DFT results

hybrid DFT (HSE06) run on wurtsalt ZnZrN2 (space group P3m1) finished: volume per atom = 12 Å³ per atom
DFT (r2SCAN) run on MoCrP2 (space group P63/mmc) finished: magnetic moment = 0.0 μ_B/atom
HSE06 with spin–orbit coupling run on AlAsP (P content 43.75%)/GaAs heterojunction, strained to GaAs (110) finished: conduction band offset E_c(second layer) − E_c(first layer) = 0.044 eV, valence band offset E_v(first layer) − E_v(second layer) = -0.729 eV, calculated energy gap of the first layer = 1.989 eV, calculated energy gap of the second layer = 1.304 eV
BEEF-vdW run on LaPdAl (space group P-6m2) finished: E_f = -0.7 eV atom⁻¹
r²SCAN+rVV10 run on Tl2BrF3 (space group C2/m) finished: electric field gradient V_zz at Br = 51.1 ×10²¹ V/m², η of the EFG at Br = 0.01, absolute value of eQV_zz/h at the bromine nucleus = 381 MHz, highest NQR transition frequency for Br = 191 MHz
r²SCAN with HSE06 band edges run on Ba2NH (space group R-3m), Na on Ba's site, in the growth that favours it most (remark: further charges may be stable) finished: E_form (E_F at midgap) = 0.81 eV
HSE06 with spin–orbit coupling run on K2ZnF4 (space group I4/mmm), holes finished: Seebeck coefficient at 900 K and a carrier concentration of 1e+18 cm⁻³ = 786 μV/K, Seebeck coefficient at 900 K and a carrier concentration of 1e+19 cm⁻³ = 588 μV/K, Seebeck coefficient at 900 K and a carrier concentration of 1e+20 cm⁻³ = 392 μV/K, Seebeck coefficient at 900 K and a carrier concentration of 1e+21 cm⁻³ = 216 μV/K
DFT (r2SCAN) run on Ni9In2Sn (space group P4/mmm) finished: 5s orbital population per Sn atom (occupied states) = 1.5, mean energy of the filled tin 5s states measured from the Fermi level = -8.51 eV, 5p orbital population per Sn atom (occupied states) = 2.9, mean energy of the filled tin 5p states measured from the Fermi level = -4.56 eV
r²SCAN+rVV10 run on Sr3BiP (space group Pm-3m) finished: electric field gradient V_zz at Sr = -17.9 ×10²¹ V/m², η of the EFG at Sr = 0.00, absolute value of eQV_zz/h at the strontium nucleus = 132 MHz, highest NQR transition frequency for Sr = 22.0 MHz, electric field gradient V_zz at Bi = 0.00 ×10²¹ V/m², electric field gradient V_zz at P = 0.00 ×10²¹ V/m²
DFT (r2SCAN) run on SrRhC2 (space group P41) finished: unscreened free-electron (Drude) plasma energy = 2.66 eV, smallest principal Drude plasma energy ħω_p = 2.13 eV, lowest bulk plasmon energy = 12.55 eV, percentage of solar radiation absorbed by an opaque slab = 60 %, T_lum (film thickness 10 nm) = 43 %, spectral width of the hyperbolic regime = 0.00 eV
hybrid DFT (HSE06) run on non-crystalline Si0.59Al0.27Y0.14O1.35N0.3 (remark: a learned potential made the glass) finished: calculated band gap (tail states included) = 4.698 eV
r²SCAN+rVV10 with dielectric-dependent hybrid r²SCAN band edges run on I-42d AgAlTe2(110) on I-42d CuInTe2(110) (remark: not checked against measurements) finished: valence band offset E_v(film) − E_v(substrate) = -0.64 eV, conduction band offset E_c(film) − E_c(substrate) = 0.87 eV
DFT (PBEsol) run on Ge3SSe2 (space group C2/c) finished: lowest zone-center optical phonon frequency (negative if imaginary) = -90.17 cm⁻¹
hybrid DFT (HSE06) run on CdBeTe2 (space group Pna21) finished: calculated minimum direct band gap = 2.70 eV, calculated density = 5.58 g/cm3, energy above the lowest-energy combination of other phases = 28 meV/atom
DFT (r2SCAN) run on Hf3Ti2In4 (space group C2/m) finished: calculated band gap = 0.0 eV
DFT (r2SCAN) run on ZrNb3C2N2 (space group P3m1) finished: resistivity ρ at 300 K = 93 μΩ·cm